First-principles data

We ran r2SCAN on strontium hafnium sulfide (SrHfS2) in P6_3/mmc, no. 194 and found that its total spin moment is 0.00 μB/formula unit.
When Ru3Os6Ga3Al3GeSi8 in P-1, no. 2 is calculated with PBEsol, the net magnetisation per formula unit is 0.00 μ_B.
When mercury zinc rhenium selenide (Hg24Zn7ReSe32) in I-42m, no. 121 is calculated with r²SCAN+rVV10, the net magnetisation per formula unit is 0.00 μ_B.
When rubidium chromium oxide (RbCr8O16) in P-1, no. 2 is calculated with PBE+U (remark: another spin order may be lower), the magnetic moment per formula unit is 17.0 μB.
We ran r2SCAN on Ti6CoN in P-1 and found that its net moment per formula unit is 0.00 μB.
We ran HSE06 on potassium ruthenium fluoride (KRuF6) in P312, no. 149 (remark: another spin order may be lower) and found that its total magnetic moment is 3.00 μB/formula unit.
When Ni3Fe in Pmmn is calculated with PBEsol, the net magnetic moment is 4.47 μB per formula unit.
When lithium aluminum fluoride (Li3AlF6) in R-3, no. 148 is calculated with r2SCAN, the magnetic moment is 0.00 μB per formula unit.
When zirconium nitride (Zr5N4) in I4/m, no. 87 is calculated with r2SCAN, the net moment per formula unit is 0.00 μB.
We ran HSE06 on intermetallic FeCo4Pt in F-43m, no. 216 (remark: another spin order may be lower) and found that its net magnetic moment is 11.30 μB/formula unit.
We ran r2SCAN on intermetallic Li3Ni2In3 in I-42d, no. 122 and found that its total spin moment is 0.00 μB/formula unit.
When intermetallic TiFe in Pm-3m, no. 221 is calculated with HSE06, the total magnetic moment per formula unit is 0.6 μB.
When calcium manganese arsenide (CaMn2As2) in P-3m1, no. 164 is calculated with r2SCAN, the magnetic moment is 0.00 μB/formula unit.
We ran HSE06 on zirconium gallium iron nitride (Zr6Ga2FeN3) in C2/m, no. 12 (remark: another spin order may be lower) and found that its magnetic moment per formula unit is 1.80 μB.
When SrSO4 in P2_1/c, no. 14 is calculated with HSE06, the net moment per formula unit is 0.00 μB.
We ran r2SCAN on molybdenum arsenide (Mo15As11) in Cm, no. 8 and found that its magnetic moment is 0.00 μB per formula unit.
We ran r²SCAN+rVV10 on Ge3SiTe5 in P31m, no. 157 and found that its total magnetic moment is 0.00 μB/formula unit.
When thallium mercury beryllium bromide (Tl24Hg7BeBr40) in I-4m2, no. 119 is calculated with HSEsol, the total spin moment is 0.00 μB per formula unit.
We ran r2SCAN on NiZnAl2 in Fm-3m and found that its net magnetisation per formula unit is 0.00 μ_B.
When titanium molybdenum niobium oxide (TiMoNbO6) in P-31c, no. 163 is calculated with r2SCAN (remark: not the ground state), the total spin moment per formula unit is 3.00 μB.
We ran r²SCAN+rVV10 on GaSi2N2 in P-3m1, no. 164 and found that its total spin moment is 0.00 μB/formula unit.
We ran rVV10 on A15 Nb3Ge in Pm-3n and found that its magnetic moment is 0.00 μB/formula unit.
We ran r2SCAN on barium calcium silicide (BaCa2Si) in I4/mcm, no. 140 and found that its magnetic moment per formula unit is 0.00 μB.
We ran r²SCAN+rVV10 on Mg5P2Te2 in P2_1/m, no. 11 and found that its net moment is 0.00 μB/formula unit.
When Zr2FeCoIr4B2 in P4/mbm, no. 127 is calculated with r2SCAN, the net magnetic moment is 4.02 μB/formula unit.
We ran r2SCAN on SrTiN2 in P4/nmm and found that its magnetic moment is 0.00 μB per formula unit.
When VMn3B4 in Pm is calculated with r2SCAN, the magnetic moment is 6.52 μB per formula unit.
We ran BLYP on intermetallic Ti4CoCu3 in Pmm2, no. 25 and found that its net magnetic moment is 0.11 μB per formula unit.
We ran r2SCAN on cobalt magnesium oxide (CoMg3O4) in Pm, no. 6 and found that its net magnetisation per formula unit is 0.00 μ_B.
When Co3Sn2Ge in P6/mmm is calculated with r2SCAN, the total spin moment is 0.00 μB per formula unit.
We ran PBEsol on zinc cobalt nitride (Zn3CoN) in P4/mmm, no. 123 (remark: another spin order may be lower) and found that its net moment is 0.59 μB/formula unit.
We ran HSEsol on Cs12Pb11HgBr24Cl12 in C2/m, no. 12 and found that its magnetic moment is 0.00 μB/formula unit.